DFT results

GaLaO3 (space group Pm-3m) / DFT (r2SCAN) / closest Ga–O contact distance 1.94 Å / closest La–O contact distance 2.74 Å
YAu2Zn9 (space group I41/amd) / DFT (r2SCAN) / ħω_p (intraband, unscreened) 4.22 eV / minimum unscreened plasma energy over polarizations 3.68 eV / lowest volume plasmon energy E_p 12.37 eV / −Re(ε)/Im(ε) at a wavelength of 633 nm 0.26 / total solar absorptance of an opaque surface 34 % / daylight transmission at 10 nm thickness 16 %
C20H8NiS12 (space group P-1) / r2SCAN+rVV10 / N(E_F) 0.076 per eV per atom
AuPS2 (space group Pm) / DFT (r2SCAN) (remark: signs depend on the cell's orientation) / SHG tensor component d13 21.1 pm/V / SHG tensor component d11 -19.8 pm/V / SHG tensor component d32 10.6 pm/V / SHG tensor component d12 5.73 pm/V / SHG tensor component d31 0.73 pm/V / SHG tensor component d33 -0.53 pm/V
RhIn2S4 (space group Imma), at a temperature of 600 K / DFT (r2SCAN) / median mean free path of heat carriers 26 nm / median group velocity v_g of the heat carriers 2.1 km/s / κ-weighted median phonon relaxation time 10 ps
GaFe2Ti (space group Fm-3m), neutral Ga-on-Ti antisite, supercell of 32 atoms / r2SCAN+rVV10 (remark: doubtful) / density of states within about 0.4 eV of the Fermi energy 0.866 states/eV per atom / spin polarisation of the electronic states near the Fermi level -46.29 % / total magnetization of the cell 29.07 Bohr magnetons / largest atomic spin magnetic moment 2.516 Bohr magnetons
C10H8AgCuN5O8 (space group P-1) / r2SCAN+rVV10 shifted to the HSE06 gap / refractive index extrapolated to infinite wavelength 1.79 / optical permittivity ε_opt 3.20 / n at 589 nm 1.83 / optical birefringence (λ → ∞) 0.285 / 589 nm birefringence 0.316 / ν_d 22
ZnSnSbAs (space group Cc) / r2SCAN+rVV10 shifted to the HSE06 gap / refractive index extrapolated to infinite wavelength 3.81 / optical permittivity ε_opt 14.5 / n at 589 nm 4.42 / optical birefringence (λ → ∞) 0.338 / 589 nm birefringence 0.930 / optical absorption edge at 1 μm⁻¹ (direct transitions only) 0.68 eV
Zn7S3Se4 (space group Imm2) / DFT (PBEsol) / mean atomic volume 21 Å^3/atom
FeGeOS (010) surface (space group P212121), 7.2 Å thick film / DFT-LDA / total magnetic moment per atom 0.5 μB/atom
Dy2Co12P7 (space group P-6) / DFT (r2SCAN) / non-4f contribution to the total magnetic moment 9.13 μB per formula unit / magnetic polarization J with 4f moments omitted 0.43 T / percent spin polarization at the Fermi level excluding 4f moments 76
HgCa2O3 (space group R-3m) / hybrid DFT (HSE06) / calculated minimum direct band gap 4.015 eV / hole effective mass m_h* harmonically averaged over directions 1.125 m_e